Within r2SCAN, a (101̄1) slab of lithium niobium fluoride Li₂NbF₆ (space group P3̄1m) (thickness t = 12.5 Å) is found to have a surface formation energy of 0.36 J/m2.